r2SCAN+rVV10 predicts that RbCuScSe3 in P21/m has a mean energy of the filled selenium 4p states measured from the Fermi level of -2.14 eV.